Calculations on ScTaAl [P4/nmm] with r2SCAN yield a density of states at the Fermi level with spin-orbit coupling of 0.52 per eV per atom and an atomization energy per atom with SOC of 5.28 eV atom⁻¹.
Calculations on HgSnS [P21/m] with r2SCAN+rVV10 yield a density of states at the Fermi level with spin-orbit coupling of 0.05 per eV per atom.
Calculations on Ta$_4$NiP [I422] with r2SCAN yield a density of states at the Fermi level with spin-orbit coupling of 0.52 per eV per atom and an atomization energy per atom with SOC of 6.97 eV atom⁻¹.
Calculations on DyPdPb [P$\bar{6}$2m] with r2SCAN yield a density of states at the Fermi level with spin-orbit coupling of 0.31 per eV per atom.